Calculated properties

Ba2InGaS5 (space group Cmc21, #36)
functional: r²SCAN+rVV10
entropy of lattice vibrations at 50 K: 43.2 J/(mol K)
entropy of lattice vibrations at 100 K: 114.3 J/(mol K)
entropy of lattice vibrations at 200 K: 231.3 J/(mol K)
entropy of lattice vibrations at 298 K: 311.4 J/(mol K)
entropy of lattice vibrations at 600 K: 462.6 J/(mol K)
entropy of lattice vibrations at 1000 K: 576.0 J/(mol K)

InAlTe3 (space group R3c, #161)
functional: DFT-r2SCAN
lowest optical phonon frequency at Γ (imaginary shown as negative): 51.54 1/cm
α_V/3 (300 K): 12.97 ppm/°C
Grüneisen coefficient at a temperature of 300 K: 1.495
heat capacity at constant pressure (300 K): 122.75 J/(mol K)
S_298.15: 211.40 J/(mol K)

GaGeSe (space group R-3m, #166)
functional: r²SCAN+rVV10, harmonic
edge wavenumber ratio ν_high/ν_low for the first gap in the r2SCAN lattice vibration spectrum (1 in the absence of a gap): 1.07
zero-point energy (r2SCAN): 32.0 meV per atom
vib. entropy (298 K, r2SCAN): 103.5 J/(mol K)

La2NiAs (space group Cmcm)
functional: r²SCAN+rVV10
distance to the convex hull: 79 meV per atom
E_coh per atom: 5.07 eV atom⁻¹
total DOS at the Fermi energy: 0.61 per eV per atom
unenhanced Sommerfeld coefficient γ: 5.76 mJ/(mol K²)
crystallographic density D_x: 6.28 g/cm³

HfAu2 (space group I4/mmm)
functional: DFT-PBEsol
S_298.15: 131.70 J/(mol K)

LaPd2Sn3 (space group Pbcm)
functional: DFT-r2SCAN
distance to the convex hull: 7 meV per atom
E_coh per atom: 4.39 eV atom⁻¹
total DOS at the Fermi energy: 0.37 per eV per atom
unenhanced Sommerfeld coefficient γ: 5.28 mJ/(mol K²)
crystallographic density D_x: 8.54 g/cm³
DFT+SOC formation energy: -0.736 eV atom⁻¹

Ru2CrSi (space group P4/mmm, #123)
functional: DFT-r2SCAN
distance to the convex hull: 103 meV per atom
E_coh per atom: 5.60 eV atom⁻¹
total DOS at the Fermi energy: 0.27 per eV per atom
unenhanced Sommerfeld coefficient γ: 2.56 mJ/(mol K²)
crystallographic density D_x: 9.16 g/cm³

ordered TiW0.5Mo0.5S4 (space group Imm2, #44)
functional: PBEsol+DMFT
γ_el: 2.988 mJ/(mol K²)